First-principles data

We ran r2SCAN+rVV10 on NaLiAg2Cl4 (No. 31) and found that its energy above hull (E_hull) is 20 meV/atom, its E_coh is 3.18 eV atom⁻¹ and its theoretical density is 3.97 g/cm³.
We ran MACE-MPA-0 (machine-learned potential) on TiWRu3Co3 (P-4m2) (+2% biaxial strain in the (100) plane) and found that its volume is 13 Å³/atom.
We ran r2SCAN+rVV10 shifted to the HSE06 gap on C9H15NO7 (No. 4) and found that its long-wavelength refractive index is 1.67, its high-frequency dielectric constant ε_∞ is 2.80, its refractive index n (λ = 589 nm) is 1.70, its optical anisotropy Δn in the long-wavelength limit is 0.202, its Δn at 589 nm is 0.225 and its V-number is 31.
We ran r2SCAN+rVV10 with HSE06 band edges on LiF(100) [Fm-3m] on PtP2(100) [Pa-3] and found that its valence band offset (LiF relative to PtP2) is -3.61 eV and its conduction band offset (LiF relative to PtP2) is 6.48 eV.
We ran rev-vdW-DF2 on GeSi4C2 (No. 160) ((0001)-plane biaxial strain: +1.5%, cell clamped out of plane) and found that its DOS within ~0.4 eV of E_F is 0.158 states/eV per atom.
We ran r²SCAN on Sr2Mg2Ga (C2/c) and found that its E_f is -0.2 eV atom⁻¹.
When Pd12PtAg3 (No. 123) is calculated with r²SCAN, the magnetic moment is 0.2 μB/atom.
We ran r²SCAN on Mg6Ni2Ag (No. 71) and found that its real part ε_1 of the complex permittivity for 633 nm light is -14 and its Im(ε) at 633 nm is 20.
We ran r2SCAN+D3(BJ)-ATM on ZnAl4Sb4S (No. 160) and found that its volume is 27 Å³/atom.
When LiYSnTe3 (Imm2) (temperature: 300) is calculated with Boltzmann equation in r2SCAN+rVV10, the average frequency-normalised phonon linewidth at room temperature (Boltzmann transport, r2SCAN) is 19.65 %.
We ran r2SCAN+rVV10 on C12H14MnN4O14 (No. 2) (external pressure of 1 GPa) and found that its minimum optical phonon frequency ω_min at the Γ point (imaginary modes negative) is 61.30 cm-1.
We ran r²SCAN on LiAu3Sn4 (No. 186) and found that its R(450 nm) is 72 %, its R(550 nm) is 74 %, its R(633 nm) is 71 % and its R(650 nm) is 70 %.
We ran revTPSS on rock-salt chromium nitride (No. 225) and found that its calculated VBM–CBM gap is 0.0 eV.
We ran r²SCAN on substitutional As on the Al site in a-Al0.5N0.5 (avg. over sites) (remark: the same calculation in HSE06 failed its lab check in oxides; a learned potential made the glass) and found that its (2+/1+) level relative to the valence band maximum is 0.94 eV, its (1+/0) level relative to the valence band maximum is 0.76 eV, its (0/1−) level relative to the valence band maximum is 2.68 eV and its (2+/0) level relative to the valence band maximum is 0.85 eV.
When PtZn3 (No. 139) is calculated with r²SCAN, the elastic tensor component C13 is 110.7 GPa, the elastic tensor component C33 is 220.8 GPa, the elastic tensor component C44 is 76.80 GPa and the Poisson's ratio (Voigt–Reuss–Hill average) is 0.332.
When FeNF2 (No. 12) is calculated with r2SCAN+U+rVV10, the elastic stiffness constant C46 is 0.0 GPa.
When NaTl2NbSe4 (I-42m) is calculated with PET-MAD-S 1.6 (machine-learned potential), the minimum optical phonon frequency ω_min at the Γ point (imaginary modes negative) is 27.89 cm-1.
We ran r²SCAN on LiZrCo4 (No. 216) and found that its largest local moment is 1.66 Bohr magnetons, its volume magnetization μ_0M is 0.78 T, its Fermi-level spin polarization magnitude is 70 % and its FM stabilisation energy against the most favourable competing order is 71.4 meV per magnetic atom.
We ran GGA-PBEsol on Ni2CuAl (No. 139) and found that its minimum optical phonon frequency ω_min at the Γ point (imaginary modes negative) is 197.5 cm-1, its phonon-limited in-plane resistivity ρ_ab at room temperature is 5.911 uOhm cm, its ρ_ph(300 K) along c is 2.637 uOhm cm, its electron-phonon coupling strength λ is 0.128 and its electronic MFP λ_e (T = 300 K) is 24.39 nm.
We ran r2SCAN+rVV10 with HSE06 band edges on substitutional La on the Sr site in SrCa2P2 (No. 164) (at the chemical potential limit most favorable to the defect) and found that its formation energy in the +1 charge state with the Fermi level at the valence band maximum is -1.38 eV and its formation energy in the 0 charge state with the Fermi level at the valence band maximum is 0.82 eV.
We ran GGA-PBEsol on Co4Pt5 (No. 139) and found that its magnetic moment is 1.0 μB/atom.
We ran r2SCAN+U on Be3Mn4Ge3O12S (No. 218) (remark: without LO-TO splitting) and found that its maximum zone-center phonon frequency (no LO-TO splitting) is 879 cm-1.
We ran r2SCAN+rVV10 on 1L HfS2 supported on Ag(100) and found that its W_ad (unrelaxed) is 0.778 J m⁻², its out-of-plane spacing between the 2D layer and the electrode is 2.488 Å and its WF of the contact is 4.338 eV.
We ran r2SCAN+rVV10 on La3CTe (Pnma) and found that its spin contribution to the total magnetic moment with SOC is 0.98 μB per formula unit.